{"compound": "NaFe2O3", "space_group": "P-1", "method": "r2SCAN", "magnetic moment [μB per formula unit]": 0.00}